DFT results

r²SCAN gives La3Y2Sn3 (space group P63/mcm) a slope of ln(magnetic moment) vs. ln(volume) of 0.92 and a K of 51.2 GPa.
r²SCAN predicts that MgCo2In5 (space group P4_2/m) has a slope of ln(magnetic moment) vs. ln(volume) of 1.66 and a K of 80.5 GPa.
r²SCAN predicts that TiTaCrMn (space group F-43m) has a slope of ln(magnetic moment) vs. ln(volume) of 3.24 and a K of 173 GPa.
r²SCAN gives Fe4RhPt (space group Cmmm) a slope of ln(magnetic moment) vs. ln(volume) of 0.39 and a K of 201 GPa.
r²SCAN+U gives Mg2V4O9 (space group C2/c) a slope of ln(magnetic moment) vs. ln(volume) of 0.31 and a K of 201 GPa.
r²SCAN predicts that CeRuSiH (space group P4/nmm) has a slope of ln(magnetic moment) vs. ln(volume) of 1.31 and a K of 75.2 GPa.
r²SCAN gives Ti2Fe3Sn (space group P6_3/mmc) a slope of ln(magnetic moment) vs. ln(volume) of 1.54 and a K of 123 GPa.
r²SCAN gives Ti2Co2Pt (space group P4/mbm) a slope of ln(magnetic moment) vs. ln(volume) of 2.17 and a K of 188 GPa.
r²SCAN gives HfMnIn5 (space group P4/mmm) a slope of ln(magnetic moment) vs. ln(volume) of 0.90 and a K of 61.6 GPa.
r²SCAN predicts that TaMn2Pt9 (space group P4/mmm) has a slope of ln(magnetic moment) vs. ln(volume) of 0.38 and a K of 241 GPa.
r²SCAN gives NiCr5S8 (space group P-1) a slope of ln(magnetic moment) vs. ln(volume) of 0.48 and a K of 83.2 GPa.
r²SCAN gives ScTi2InN (space group P4/mmm) a slope of ln(magnetic moment) vs. ln(volume) of 2.46 and a K of 135 GPa.
r²SCAN gives Ta2Co3Rh3 (space group Pmmm) a slope of ln(magnetic moment) vs. ln(volume) of 1.67 and a K of 227 GPa.
r²SCAN+U predicts that AgMnF5 (space group P-1) has a slope of ln(magnetic moment) vs. ln(volume) of 0.07 and a K of 27.1 GPa.
r²SCAN+rVV10 predicts that FeOTe (space group Pmma) has a slope of ln(magnetic moment) vs. ln(volume) of 0.09 and a K of 83.7 GPa.
r²SCAN gives Ir2VSi (space group P4/mmm) a slope of ln(magnetic moment) vs. ln(volume) of 2.63 and a K of 256 GPa.